Calculated properties

| compound | space group | theory | m_spin(Mn) [μ_B] | measured |
|---|---|---|---|---|
| rock-salt MnO | Fm-3m | r²SCANh | 4.23 | ordered moment = 4.58 μB (for Mn) |
| pyrophanite (MnTiO₃) | R3̄, no. 148 | r²SCAN0 | 4.21 | ordered moment = 4.55 μB (trigonal, for Mn, 4.2 K) |